Calculated properties

crystal, space group, system, method, remark, result
Cd2OSe, I-42d, at 8 GPa, PBEsol, -, volume 19.6 Å³ per atom
ScPSe3S, P-1, interstitial Sc, r²SCAN+rVV10 with HSE06 band edges, -, zero phonon line (electron capture at charge +2) 1.22 eV; relaxation energy (electron capture at charge +2) 0.29 eV; mean phonon energy (electron capture at charge +2) 19 meV; lower bound on the Huang Rhys factor (electron capture at charge +2) 15.4; classical barrier to nonradiative capture (electron capture at charge +2) 0.76 eV; emission peak if radiative (electron capture at charge +2) 0.94 eV
Sn3IrBa, I4mm, "(101)-oriented surface, top layer Ba, then Sn and Ir", r2SCAN, -, work function 2.08 eV
SnK2Se3, P-1, -, r²SCAN+rVV10, -, mean Bader charge (K) 0.82 e; mean Bader charge (Sn) 1.25 e; mean Bader charge (Se) -0.96 e
ZnCa, Pnma, -, r2SCAN, -, volume 26.3 Å³ per atom
Rb5InPb8, R-3m, -, r2SCAN, -, distance to the next valence band 0.36 eV
Bi2Pb7, P-31m, "(0001)-plane biaxial strain: -2.4%, cell clamped out of plane", MVS, -, calculated band gap 0.00 eV
NbHf4C2N3, Cm, "Si at the C position (Si_{C}) (site 1 of 2), site fraction 1/6", BEEF-vdW, -, density of states within about 0.4 eV of the Fermi level 0.294 states/eV per atom
Al2CaC2, P-3m1, -, PBEsol, -, hole mass (harmonic mean over directions) 0.461 m_e; shear modulus (Hill average) 113.0 GPa; Young's modulus (Hill average) 263.1 GPa; elastic constant C11 306.8 GPa; elastic constant C12 63.80 GPa
MnNaGeF5, C2/c, -, r²SCAN+U, -, distance to the next valence band of its spin 0.02 eV
InSbO3, Pna21, -, r²SCAN+rVV10, -, formation energy -1.63 eV per atom
ordered PbS0.2Se0.8, I4/m, -, HSE06, -, calculated band gap 0.82 eV
Ga2ScGe, P4/mmm, -, r2SCAN, "metallic, and in good metals electrons carry most of the heat", bulk over shear modulus 2.71; longitudinal sound speed 4.51 km/s; transverse sound speed 2.24 km/s; mean sound speed 2.52 km/s; Debye temperature 290 K; minimum lattice thermal conductivity 0.75 W/(m K)
CrY2O6, C2/c, free carriers (electrons), r²SCAN+SOC, "The electrons are so heavy that they may hop rather than move in bands, which the calculation assumes", Seebeck coefficient at 600 K (doping 1e+18 per cm³) -810 μV/K; Seebeck coefficient at 600 K (doping 1e+19 per cm³) -612 μV/K; Seebeck coefficient at 600 K (doping 1e+20 per cm³) -414 μV/K; Seebeck coefficient at 600 K (doping 1e+21 per cm³) -222 μV/K
tetragonal Cu2S, -, -, r²SCAN shifted to the HSE06 gap, -, refractive index at 589 nm (across c) 3.82; refractive index at 589 nm (along c) 3.81
NbSe2, Pa-3, -, vdW-DF3-opt2, -, formation energy -0.44 eV per atom
WCrO3, P21/c, -, HSE06, -, calculated band gap 1.29 eV
Ti2TeS3, Pm, -, r²SCAN+rVV10, -, interband ε2 (0.5 eV) 19; interband ε2 (0.75 eV) 13; interband ε2 (1 eV) 8.7; interband ε2 (1.25 eV) 14; interband ε2 (1.5 eV) 18; interband ε2 (2 eV) 9.9
Pt2AgCu5, P4/mmm, -, r²SCAN+SOC, -, volume 13.2 Å³ per atom
PtCaO3, P6322, -, HSE06+BSE, -, energy of the lowest bright exciton 3.498 eV
Cr2MgSe4, Fd-3m, at a temperature of 300 K, r2SCAN, -, lattice thermal conductivity 13 W/(m K); isotopically pure lattice thermal conductivity 14 W/(m K); lattice thermal conductivity in 100 nm grains 5.5 W/(m K); lattice thermal diffusivity 7.4 mm²/s; isochoric heat capacity 1.75 MJ/(m³ K); heat capacity weighted anharmonic linewidth percent of frequency 0.53
InZn3, Cmcm, "(110)-oriented surface, 9.7 Å thick", LDA, -, calculated band gap 0.00 eV
Ga2Rh2YLa, P-3m1, -, r2SCAN, -, mean Bader charge (La) 1.53 e; mean Bader charge (Y) 1.69 e; mean Bader charge (Rh) -1.38 e; mean Bader charge (Ga) -0.23 e
ZnGaS2Cl, P-3m1, -, r²SCAN+rVV10, -, calculated band gap 0.00 eV